According to r2SCAN+rVV10, PbSnS₂ (Pmc2₁) has an energy above the ground-state hull of 0.0 meV atom⁻¹, a cohesive energy of 3.78 eV atom⁻¹, a density ρ of 6.42 g cm⁻³ and a SOC-corrected formation energy of -0.538 eV atom⁻¹. When PbSnS2 (teallite, Pnma) is measured, the density is 6.567 g/cm³ (calculated from X-ray cell).

At the r²SCAN level, Li8TiO6 (P63cm) shows an energy above the ground-state hull of 9 meV atom⁻¹, a cohesive energy of 4.63 eV atom⁻¹ and a density ρ of 2.34 g cm⁻³.

According to r²SCAN, Li₃AuS₂ (Ibam) has an energy above the ground-state hull of 0.0 meV atom⁻¹, a cohesive energy of 3.52 eV atom⁻¹, a density ρ of 4.56 g cm⁻³ and a SOC-corrected formation energy of -1.169 eV atom⁻¹.

According to r²SCAN, Ca₂CuRuO₆ (C2) has an energy above the ground-state hull of 58 meV atom⁻¹, a cohesive energy of 5.04 eV atom⁻¹ and a density ρ of 5.08 g cm⁻³.

At the r2SCAN+rVV10 level, C₂₁H₁₄N₂O₃ (P1̄) shows an energy above the ground-state hull of 235 meV atom⁻¹, a cohesive energy of 5.42 eV atom⁻¹ and a density ρ of 1.51 g cm⁻³.

At the r2SCAN+U level, MnCrNbO₆ (P4₂nm) shows an energy above the ground-state hull of 10 meV atom⁻¹ and a density ρ of 5.29 g cm⁻³.

According to r2SCAN+rVV10, C₁₀H₁₈FNO₃ (P2₁) has an energy above the ground-state hull of 154 meV atom⁻¹, a cohesive energy of 4.43 eV atom⁻¹ and a density ρ of 1.35 g cm⁻³.

At the r²SCAN level, K3Bi2V3O12 (C2/c) shows an energy above the ground-state hull of 0.0 meV atom⁻¹, a cohesive energy of 5.05 eV atom⁻¹, a density ρ of 4.62 g cm⁻³ and a SOC-corrected formation energy of -2.234 eV atom⁻¹.

At the r2SCAN+U level, Lu₂MgCrO₆ (P1̄) shows an energy above the ground-state hull of 89 meV atom⁻¹ and a density ρ of 8.02 g cm⁻³.

At the r²SCAN level, sodium aluminum tetrafluoride (P2₁/c) shows an energy above the ground-state hull of 11 meV atom⁻¹, a cohesive energy of 4.97 eV atom⁻¹ and a density ρ of 3.06 g cm⁻³.

At the r2SCAN+U level, Ra₂MnPuO₆ (Fmmm) shows an energy above the ground-state hull of 17 meV atom⁻¹, a density ρ of 9.25 g cm⁻³ and a SOC-corrected formation energy of -2.945 eV atom⁻¹.

According to r²SCAN, BaHf2O5 (C2/m) has an energy above the ground-state hull of 93 meV atom⁻¹, a cohesive energy of 7.24 eV atom⁻¹, a density ρ of 7.99 g cm⁻³ and a SOC-corrected formation energy of -3.614 eV atom⁻¹.

According to r²SCAN, titanium diphosphate (P2₁/c) has an energy above the ground-state hull of 10 meV atom⁻¹, a cohesive energy of 5.82 eV atom⁻¹ and a density ρ of 2.86 g cm⁻³. In experiments on TiP2O7 (cubic, Pa-3), the density is 3.106 g/cm³ (x-ray data).

At the r2SCAN+U level, SrFeCmO₄ (I4mm) shows an energy above the ground-state hull of 28 meV atom⁻¹, a density ρ of 8.18 g cm⁻³, a total magnetization of 0.00 μB per formula unit and a SOC-corrected formation energy of -2.796 eV atom⁻¹.

At the r2SCAN+rVV10 level, PuH2Br6 (C2/c) shows an energy above the ground-state hull of 36 meV atom⁻¹, a cohesive energy of 2.88 eV atom⁻¹, a density ρ of 4.66 g cm⁻³ and a SOC-corrected formation energy of -0.969 eV atom⁻¹.

According to r²SCAN, Sr₃Ga₃N₅ (P1̄) has an energy above the ground-state hull of 0.0 meV atom⁻¹, a cohesive energy of 4.21 eV atom⁻¹ and a density ρ of 5.34 g cm⁻³. Experimentally, it has a density of 5.322 g/cm³ (triclinic, X-ray density).